Simulation summary

When Sr4Pd4Au4As4Bi3Sb (space group I4mm, tetragonal) is calculated with DFT-PBEsol, the unit cell volume (Z = 2) is 927.1 Å³.